At the DFT (r2SCAN) level, AcRhSbO6 (P-31c) shows a mean Bader charge (Rh) of 1.64 e, a mean Bader charge (Ac) of 2.43 e, a mean Bader charge (Sb) of 3.01 e and a mean Bader charge (O) of -1.18 e. At the PBEsol+SOC level, KMoCl6 (R-3) shows a magnetic moment of 0.12 μB/atom.